crystal  symmetry  method  remark  result
Na2PdIn8  P4/mmm  r2SCAN  -  cell volume (Z = 1) 264.9 Å³; volume per atom 24.08 Å³
NbTi₃CN₃  P3m1, No. 156  r2SCAN  -  cell volume (8 atoms) 82.25 Å³
NbMoSn2S5Se3  Cm  LDA  -  cell volume 521.4 Å³; number of atoms in the cell 24
chalcopyrite LiInTe₂  -  PBE+D3(BJ)  -  cell volume (16 atoms) 511.3 Å³; volume per atom 31.96 Å³
ZnGePAs  Cc, No. 9  HSE06  -  cell volume (16 atoms) 342.3 Å³
SnGe₂SiSe₈  P-4, No. 81  r2SCAN  -  cell volume 346.2 Å³; number of formula units Z 1
SnBi₄S₇  P-3m1, No. 164  rVV10  -  cell volume 319.3 Å³; number of atoms in the cell 12; volume per atom 26.61 Å³
CaPb₂Te₃  C2/m, No. 12  r2SCAN  -  cell volume (24 atoms) 824.2 Å³
Na₃YBr₆  Fm-3m, No. 225  PBEsol  -  cell volume (40 atoms) 1350 Å³
CaPbS2  R-3m  r2SCAN  -  cell volume (hexagonal axes, Z = 3) 300.7 Å³
MnNiSb₂  P-3m1, No. 164  PET-OMat-S (machine-learned potential)  not the ground state  cell volume 75.14 Å³; number of formula units Z 1; volume per atom 18.79 Å³
VNiP  F-43m, No. 216  PBEsol  -  cell volume 155.7 Å³; number of formula units Z 4
Fe₂Pt₂PdMn₂Ni  C2/m, No. 12  r2SCAN+rVV10  -  cell volume 220.4 Å³; number of formula units Z 2; volume per atom 13.77 Å³
ordered Al₀.₆₂₅In₀.₃₇₅  Amm2, No. 38  PBEsol  -  cell volume (16 atoms) 337.2 Å³
AlB2-type ThSi₂  -  optB86b-vdW  -  cell volume (Z = 1) 61.05 Å³
Nb₄InB₂P  P-6m2, No. 187  LDA  -  cell volume 118.4 Å³; number of atoms in the cell 8
TlGaGeF6  C2  r2SCAN  -  cell volume 319.1 Å³; number of atoms in the cell 18
SrN6  P21/m  PET-OMAD-S (machine-learned potential)  -  cell volume 195.5 Å³; number of atoms in the cell 14; volume per atom 13.97 Å³
Zr₅TiO₃  P31m, No. 157  PBEsol  -  cell volume (9 atoms) 136.1 Å³
InAl3P3Sb  P3m1  PBEsol  -  cell volume 189.2 Å³; number of formula units Z 1
CoGa3(BO3)4  P-1  r2SCAN  -  cell volume 167.6 Å³; number of atoms in the cell 20
Mg₂HfTiO₆  R3, No. 146  PBEsol  -  cell volume (hexagonal axes) 321.9 Å³; number of atoms in the cell 30
NiB  Pnma, No. 62  r2SCAN  -  cell volume 63.37 Å³; number of atoms in the cell 8; volume per atom 7.921 Å³
Y₈C₂SeS₃  C2/m, No. 12  PET-OMAD-S (machine-learned potential)  -  cell volume 631.0 Å³; number of atoms in the cell 28; volume per atom 22.54 Å³